Formula; Symmetry; System; Method; Remark; Result
Ca2BiAlO6; P21/c, no. 14; -; r²SCAN; -; "calculated min. direct gap 2.44 eV; calculated Eg (with SOC) 2.34 eV"
CoNiAs; P4/nmm, no. 129; -; r²SCAN; -; "L* (CIELAB colour) 79; colour parameter a* 1; colour coordinate b* 5; C* 5"
LiAlGeSi6As2; P21/m, no. 11; -; HSE; -; largest principal value of the lattice thermal conductivity tensor at 300 K (HSE06, phonon BTE) 18.29 W/(m K)
Er3Pt2Ga9; Immm, no. 71; -; r²SCAN; metallic, and in good metals electrons carry most of the heat; "Pugh's ratio B/G 1.71; compressional wave velocity 4.24 km s⁻¹; transverse wave speed cT 2.43 km s⁻¹; average speed of sound 2.70 km s⁻¹; θD 307 K; minimum phonon thermal conductivity 0.74 W/(m K)"
MgPd2Zn3; P6/mmm; -; GGA-PBEsol; -; DOS within ~0.2 eV of EF 0.320 states/eV per atom
AgSn2(PO4)3; R-3; -; HSE; -; calculated electronic band gap 4.54 eV
YMg (111)/B6O (0001) interface; -; -; r²SCAN+rVV10; -; "shortest nearest-neighbor distance across the interface 2.28 Å; dipole-induced potential shift at the interface -1.61 eV"
Sr3SnSe4; P4/mmm; -; r²SCAN + spin-orbit coupling; -; "VB spin splitting 0.00 meV; α (VB spin splitting) 0.00 eV Å; conduction-band spin splitting 0.00 meV; spin-splitting strength α in the conduction band 0.00 eV Å"
MnAl; Pm-3m, no. 221; -; HSE; doubtful; V/N 14.9 Å^3/atom
TaW6Al; P4/mmm, no. 123; -; EAM (force field); without LO-TO splitting; highest phonon wavenumber at q = 0 (without LO–TO splitting) 300 cm^-1
TiNi2Pd6; C2/m, no. 12; -; r²SCAN; -; "Ti-site Vzz -1.43 ×10²¹ V/m²; asymmetry parameter of the electric field gradient at Ti 0.28; magnitude of the Ti quadrupole coupling constant 8.54 MHz; highest ν_NQR(Ti) 1.82 MHz; Ni-site Vzz -1.83 ×10²¹ V/m²; asymmetry parameter of the electric field gradient at Ni 0.09"
YPd4Au; F-43m, no. 216; -; r²SCAN; -; "elastic stiffness constant C11 211 GPa; elastic stiffness constant C12 118 GPa; elastic stiffness constant C44 63.4 GPa"
ordered In0.8Ga0.2As0.8Sb0.2; I-4m2, no. 119; -; PET-OMAD-S (machine-learned potential); -; lowest q = 0 optical phonon frequency ν_opt (minus sign if imaginary) 35.52 cm^-1
MnIr (110)/ZrSi2 (010) interface; -; -; r²SCAN+rVV10; -; "work of separation 6.05 J m-2; shortest nearest-neighbor distance across the interface 2.44 Å; work function of MnIr minus that of ZrSi2 -0.57 eV"
Ba2PdGe; Amm2, no. 38; -; r²SCAN; -; "Pd-site Vzz -16.1 ×10²¹ V/m²; asymmetry parameter of the electric field gradient at Pd 0.05; magnitude of the Pd quadrupole coupling constant 257 MHz; highest ν_NQR(Pd) 77.0 MHz; Ge-site Vzz 2.99 ×10²¹ V/m²; asymmetry parameter of the electric field gradient at Ge 0.43"
ordered Sc2Se1.5S0.5Te; C2, no. 5; -2% biaxial strain in the (010) plane; r²SCAN; -; calculated smallest valence-to-conduction band gap at the same k-point 1.429 eV